Calculations on w-boron nitride (+2.4% [11-20] uniaxial strain) with HSE yield a calculated E_g of 6.52 eV. Experimentally, unstrained BN (hexagonal, P63/mmc) has a band gap of 5.9 eV (direct). Calculations on CoLaSeO6 (#149) with r²SCAN + spin-orbit coupling yield a r2SCAN gap with SOC of 2.22 eV. Calculations on the Sr-Ru-Sn compound SrRuSn2 (#11) with r²SCAN yield an optical dielectric constant (real part, 633 nm) of 1.5 and an absorptive part ε_2 of the complex permittivity for 633 nm light of 16. With PET-OMat-S (machine-learned potential), we obtain for Mn6Te5S (#146) (+0.8% [11-20] uniaxial strain) a strain-induced change in total energy of 0.238 meV atom⁻¹ and a σ (uniaxial, tension positive) of 0.444 GPa. With r²SCAN+rVV10, we obtain for the (001) face of Ga2Ag2TeSe3 (#5) (Se termination above Ga, from the bulk band edges) a surface ionization potential of 5.63 eV. Calculations on As as a dilute alloying solute in B2 nickel monoaluminide (#221) with r²SCAN (remark: it replaces Al) yield a dissolution enthalpy under solute-saturated conditions of 1.01 eV and a misfit volume ΔV of 1.6 Å³ per solute atom. Calculations on NaCl-type radium oxide with r²SCAN shifted to the HSE06 gap yield a long-wavelength limit of the optical refractive index n_∞ of 1.95, a high-frequency dielectric constant of 3.79, an index of refraction at 589 nm of 1.99, an Abbe number V_d of 27, an E_onset (direct absorption, α = 1/μm) of 3.53 eV and a calculated energy difference ΔE (absorption onset minus band gap) of 0.41 eV. Calculations on LaInTe2 (Amm2) with r²SCAN+rVV10 and r²SCAN yield an elastic constant C44 of 26.7 GPa, an elastic constant C55 of 27.2 GPa and an elastic constant C66 of 54.5 GPa. Calculations on Nb3TeAt7 (#156) with r²SCAN+rVV10 yield an EFG V_zz (Nb) of -9.21 ×10²¹ V/m², an EFG asymmetry (Nb) of 0.01, a size of the Nb NMR quadrupolar coupling C_Q of 71.3 MHz, a highest zero-field quadrupole resonance frequency of the Nb nuclei of 11.9 MHz, an EFG V_zz (Te) of -4.16 ×10²¹ V/m² and an EFG asymmetry (Te) of 0.00. Calculations on lacroixite (NaAlPO4F) (T = 300 K) with r²SCAN yield a third- to second-order force ratio F_3/F_2 in percent at classical thermal displacements of 13, a percent of heat-carrying phonon scattering due to four-phonon processes of 13 and an off-diagonal contribution to lattice thermal conductivity in percent of 10. With r²SCAN+rVV10, we obtain for the Ti-Al compound Ti4Al3 (#139) a calculated E_g of 0.00 eV. With r²SCAN with HSE06 band edges, we obtain for S on Ga's site in Y3GaS6 (Cmc21) an emission linewidth at 300 K for hole capture by the -3 charge state of 0.37 eV.